r²SCAN predicts that monoclinic CaPtAs₂ in P2/m, monoclinic has a reflectance at 450 nm of 43 %, a reflectance at 550 nm of 42 %, a reflectance at 633 nm of 41 % and a reflectance at 650 nm of 41 %.
r²SCAN gives tetragonal Ba₂PdAu in P4/mmm, tetragonal a reflectance at 450 nm of 49 %, a reflectance at 550 nm of 46 %, a reflectance at 633 nm of 46 % and a reflectance at 650 nm of 46 %.
r²SCAN predicts that monoclinic Pd₈PtAl₂ in C2/m, monoclinic has a reflectance at 450 nm of 57 %, a reflectance at 550 nm of 62 %, a reflectance at 633 nm of 65 % and a reflectance at 650 nm of 66 %.
r²SCAN predicts that monoclinic CaYRhGe₂ in C2/m, monoclinic has a reflectance at 450 nm of 42 %, a reflectance at 550 nm of 46 %, a reflectance at 633 nm of 48 % and a reflectance at 650 nm of 47 %.